DFT results

When Sr₃Cu₄Zn₄ in #71 is calculated with r2SCAN meta-GGA, the density is 5.51 g/cm³, the energy above competing phases is 44 meV/atom, the cohesive energy is 2.58 eV/atom and the states at Fermi level is 0.52 per eV per atom.